DFT results

r2SCAN+rVV10 predicts that Ta3NbB [Cmcm] has a unit-cell volume (Z = 4) of 305.8 Å³ and a volume per atom of 15.29 Å³. HSE06 predicts that monoclinic As3 Br1 Zn2 [Cc, no. 9] has a conventional cell volume (24 atoms) of 605.8 Å³. r2SCAN+rVV10 predicts that monoclinic In2 Se3 Zr1 [P2₁/m, no. 11] has a unit cell volume (12 atoms) of 325.8 Å³. MACE-MPA-0 (machine-learned potential) gives cubic perovskite SnHfO₃ a volume of the unit cell (Z = 1) of 71.07 Å³ and a volume per atom of 14.21 Å³.